First-principles data

We ran DFT-HSE06 on AlNa₃K₆Sb₄ (space group P6₃/mmc, no. 194) and found that its computed direct band gap is 1.47 eV, its computed energy gap including spin-orbit interaction is 1.36 eV and its computed smallest same-k valence-to-conduction gap with SOC is 1.38 eV. When a beryllium-site vacancy (V_Be) in BeCd₃S₄ (space group P-43m, no. 215) is calculated with r²SCAN with HSE06 band edges (remark: further charges may be stable), the luminescence band width at room temperature for capture of an electron by the defect with charge -1 is 0.40 eV. We ran r²SCAN + SOC on p-type carriers in ordered In₀.₁₂₅Al₀.₈₇₅N (space group Cm, no. 8) and found that its 300 K Seebeck coefficient when doped to 1e+18 carriers per cubic centimeter is 676 μV/K, its 300 K Seebeck coefficient when doped to 1e+19 carriers per cubic centimeter is 479 μV/K, its 300 K Seebeck coefficient when doped to 1e+20 carriers per cubic centimeter is 289 μV/K and its 300 K Seebeck coefficient when doped to 1e+21 carriers per cubic centimeter is 137 μV/K. We ran DFT-HSE06 on K4AgAuP2 (space group C2/m) and found that its computed VBM–CBM gap is 1.65 eV. We ran DFT-r2SCAN on MnSr₅N₅ (space group C2/m, no. 12) and found that its elastic stiffness C11 is 99.3 GPa, its elastic stiffness C12 is 31.4 GPa, its elastic stiffness C13 is 20.9 GPa, its elastic stiffness C22 is 104 GPa, its elastic stiffness C23 is 30.5 GPa and its elastic stiffness C33 is 71.7 GPa. We ran r²SCAN+rVV10 shifted to the HSE06 gap on C₁₆H₁₂N₂O₂ (space group P2₁/c, no. 14) and found that its refractive index at 589 nm for light polarized along b is 1.81, its refractive index at 589 nm for light polarized at 7° to a is 2.02 and its refractive index at 589 nm for light polarized nearly perpendicular to the ab plane is 2.68. When TiZrHfS₆ (space group Cm, no. 8) is calculated with rVV10, the atomic volume is 21.9 Å³/atom. When GaMo4Te4S4 (space group F-43m) is calculated with DFT-r2SCAN, the ρ_calc is 5.99 g cm⁻³. We ran DFT-r2SCAN on IrO₂F (space group Cc, no. 9) and found that its number of 5d electrons per iridium atom in filled states is 6.4, its iridium 5d band centre (filled states only, Fermi level at zero) is -4.53 eV, its number of 2p electrons per oxygen atom in filled states is 4.7, its oxygen 2p band centre (filled states only, Fermi level at zero) is -4.62 eV, its number of 2p electrons per fluorine atom in filled states is 5.6 and its fluorine 2p band centre (filled states only, Fermi level at zero) is -5.28 eV. When Cr₄CuTlSe₈ (space group F-43m, no. 216) is calculated with DFT-r2SCAN, the saturation magnetic polarisation Js is 0.46 T. We ran DFT-r2SCAN on VAl₃O₇ (space group R3m, no. 160) and found that its E_form is -3.00 eV atom⁻¹. We ran DFT-PBEsol on Cu2Ni2InSb (space group Imm2) (1 + 1 superlattice) and found that its atomic volume is 14.2 Å³/atom. When InAuZr₂ (space group Pmmm, no. 47) is calculated with DFT-r2SCAN, the computed VBM–CBM gap is 0.00 eV. When Mn₂Li₂O₇ (space group C2/c, no. 15) is calculated with r²SCAN+rVV10, the ρ_calc is 2.87 g cm⁻³, the formation energy with respect to competing phases is 227 meV atom⁻¹ and the atomization energy per atom is 4.35 eV atom⁻¹. When CuRuPdHf (space group P4/mmm, no. 123) (periodic 1/1 multilayer) is calculated with TM, the DOS near EF (about ±0.4 eV) is 0.582 states/eV per atom. We ran TM on lithium peroxide (space group Fm-3m, no. 225) and found that its E_form is -1.02 eV atom⁻¹. As measured, Li2O2 (hexagonal, P63/mmc) has a formation enthalpy of -632.62 kJ/mol (298 K).